compound & theory & remark & result \\
\hline
GaAs0.3125Sb0.6875/In0.3125Al0.5625Ga0.125As0.4375Sb0.5625 heterojunction, coherently strained to (001)-oriented InP & HSE06+SOC & - & conduction-band edge of In0.3125Al0.5625Ga0.125As0.4375Sb0.5625 above that of GaAs0.3125Sb0.6875 0.312 eV; valence-band edge of GaAs0.3125Sb0.6875 above that of In0.3125Al0.5625Ga0.125As0.4375Sb0.5625 0.273 eV; calculated band gap of GaAs0.3125Sb0.6875 0.652 eV; calculated band gap of In0.3125Al0.5625Ga0.125As0.4375Sb0.5625 1.24 eV \\
Ge/Zn0.8125Mg0.1875S0.875Te0.125 heterojunction, coherently strained to (110)-oriented GaAs & HSE06+SOC & this method failed a lab check: barrier for electrons & conduction-band edge of Zn0.8125Mg0.1875S0.875Te0.125 above that of Ge 0.068 eV \\